First-principles data

We ran r2SCAN+rVV10 on orthorhombic BaGdCuTe₃ (Cmcm) (at T = 600 K) and found that its median group speed of heat-carrying modes in the direction of poorest heat conduction is 1.4 km s⁻¹ and its median τ of heat-carrying phonons along the direction of lowest κ is 11 ps.
We ran vdW-DF-cx on Ge2Sn (P4/nmm) and found that its DOS within ~0.2 eV of EF is 0.479 states/eV per atom.
We ran LDA+SOC on In4Sb3Bi (P-43m) (+4.5% biaxial strain in the (001) plane, other dimensions held) (remark: without LO-TO splitting) and found that its highest-frequency Γ mode without LO–TO splitting is 151 cm-1.
We ran r2SCAN with HSE06 band edges on Pt₃In/SiGe (001) (remark: this method failed its lab check) and found that its Schottky barrier to the conduction band is 0.87 eV and its Schottky barrier to the valence band is 0.16 eV.
When the (11-22) surface of TlBaIO6 (P312) is calculated with r2SCAN, the surface formation energy is 0.71 J/m^2.
We ran r2SCAN+rVV10 on Te₂SO₇ (110) covered by NiAl (110) and found that its shortest distance across the interface is 1.80 angstrom and its interface dipole (ID) is -0.92 eV.
We ran r2SCAN+U on O3-type sodium ferrite (at T = 600 K) and found that its κph is 5.3 W/(m K), its κ_lat without phonon-isotope scattering is 5.3 W/(m K), its lattice thermal conductivity of a polycrystal with 100 nm grains is 4.4 W/(m K), its phononic thermal diffusivity is 1.4 mm²/s, its constant-volume volumetric heat capacity ρc_v is 3.68 MJ/(m³ K) and its heat-capacity-weighted anharmonic phonon linewidth as a percentage of frequency is 5.7.
When the (10-11) surface of B6O (R-3m) (ending in O over 2 B) is calculated with r2SCAN, the calculated band gap at the surface is 0.00 eV.